First-principles data

With r2SCAN with HSE06 band edges, we obtain for a Mo interstitial defect in m-HfO₂ (remark: further charges may be stable) a (3+/2+) CTL above the VBM of 2.69 eV, a (3+/2+) CTL below the CBM of 3.00 eV, a (2+/+) CTL above the VBM of 3.40 eV, a (2+/+) CTL below the CBM of 2.29 eV, a (+/0) CTL above the VBM of 4.25 eV and a donor ionization energy (+/0) of 1.43 eV.